Calculated properties

According to N12, the strontium tellurate(001) surface (space group C2/c, #15) (thickness t = 4.1 Å) has a surface energy of 0.4 J/m2.

At the r2SCAN+rVV10 level, the (10-1) surface of BaGa4Se7 (space group Pc) shows a surface energy of 0.5 J/m2.

According to DFT (r2SCAN), the EuMgPb(101) surface (space group Pnma, #62) (Pb-terminated, with Eu beneath) has a surface energy of 0.7 J/m2.

According to DFT (r2SCAN), the (010) surface of MgZn2O3 (space group Cmc21) has a surface energy of 1.2 J/m2.

According to DFT (PBEsol), the (001) surface of Co6Cu (space group C2/m) (7.3 Å film) has a surface energy of 3.0 J/m2.

According to DFT (PBEsol), the (111) surface of Ra8Hg4Sn3Bi (space group Pm-3m) (another cut) has a surface energy of 0.4 J/m2.

At the DFT (r2SCAN) level, the (131) surface of Mn2Ir (space group Cmcm) shows a surface energy of 2.0 J/m2.

At the hybrid DFT (HSE06) level, the (100) surface of YRh2B2C (space group I4/mmm) (3.7 Å film) (remark: doubtful: it includes the strain energy of another functional's geometry) shows a surface energy of 1.9 J/m2.

At the DFT (r2SCAN) level, the Al3PdSi2Y3(10-10) surface (space group P-62m, #189) shows a surface energy of 1.2 J/m2.

At the DFT (r2SCAN) level, the (310) surface of Sc3TlC (space group Pm-3m) shows a surface energy of 1.9 J/m2.

At the DFT (PBEsol) level, the MgRhScSn(100) surface (space group F-43m, #216) (remark: may be polar) shows a surface energy of 1.3 J/m2.

At the r2SCAN+D4 level, the (1-10) surface of C32H34BO4N (space group P1) shows a surface energy of 0.1 J/m2.

According to DFT (PBEsol), the S3Zr2(001) surface (space group C2/m, #12) has a surface energy of 0.7 J/m2.

At the DFT (r2SCAN) level, the Mn6S9Sc2(10-11) surface (space group P-31m, #162) shows a surface energy of 0.7 J/m2.

At the DFT (r2SCAN) level, the Al2CePd2(112) surface (space group P4/nmm, #129) shows a surface energy of 1.2 J/m2.

According to DFT (r2SCAN), the (001) surface of In4SnTe5 (space group I4/mmm) (15.5 Å film) has a surface energy of 0.2 J/m2.

At the r2SCAN+rVV10 level, the H8KN3(100) surface (space group C2221, #20) (terminated by 2 H, with 2 H, N, 2 H, 2 N, 2 H and 2 K beneath) shows a surface energy of 0.2 J/m2.

At the DFT (r2SCAN) level, the BGaO4Zn(210) surface (space group Pnma, #62) shows a surface energy of 0.7 J/m2.

At the DFT (r2SCAN) level, the FeMn7(311) surface (space group Fm-3m, #225) shows a surface energy of 2.0 J/m2.

At the r2SCAN+rVV10 level, the Ga4Te11Zn9(134) surface (space group Pmm2, #25) shows a surface energy of 0.5 J/m2.

According to DFT (r2SCAN), the Hf4N5(130) surface (space group I4/m, #87) has a surface energy of 1.4 J/m2.

At the DFT (r2SCAN) level, the KSe3Tl(110) surface (space group Cmc21, #36) shows a surface energy of 0.2 J/m2.

According to DFT (r2SCAN), the GdPd2Si(101) surface (space group Pnma, #62) (Gd-terminated, with Gd and Pd2Si beneath) has a surface energy of 1.4 J/m2.

According to HISS, the C2HfN2Ti3(110) surface (space group P4mm, #99) (thickness t = 10.9 Å) (remark: doubtful: it includes the strain energy of another functional's geometry) has a surface energy of 1.4 J/m2.

At the r2SCAN+rVV10 level, the (131) surface of CaLa5Te6 (space group C2/m) (ending in CaLa5Te6 over CaLa5Te6) shows a surface energy of 0.6 J/m2.

At the DFT (r2SCAN) level, the As2Se7Sr10(001) surface (space group C2/m, #12) shows a surface energy of 0.5 J/m2.

At the DFT (r2SCAN) level, the (101) surface of Sr7Ga16CrTe16Se16 (space group P2) shows a surface energy of 0.2 J/m2.

At the hybrid DFT (HSE06) level, the CHfNbSn(11-20) surface (space group P63mc, #186) (thickness t = 8.1 Å) (remark: doubtful: it includes the strain energy of another functional's geometry) shows a surface energy of 2.0 J/m2.

According to DFT (r2SCAN), the N3OTi8(011) surface (space group Cmmm, #65) has a surface energy of 2.4 J/m2.

According to DFT (r2SCAN), the (0001) surface of K3Zn7TlSn6Sb10 (space group R3c) (remark: may be polar) has a surface energy of 0.4 J/m2.

According to r2SCAN-L, the (101) surface of BiTeS2O (space group P4/nmm) (11.3 Å film) (remark: doubtful: it includes the strain energy of another functional's geometry) has a surface energy of 0.4 J/m2.

At the DFT (r2SCAN) level, the CN3Ti6(10-1) surface (space group P21/m, #11) shows a surface energy of 2.2 J/m2.